Simulation summary

CuScS2 (P-3m1)
functional: r2SCAN+rVV10
unit cell volume (Z = 2): 147.2 Å³

IrNiSi (F4̄3m)
functional: LDA
unit cell volume (Z = 4): 162.0 Å³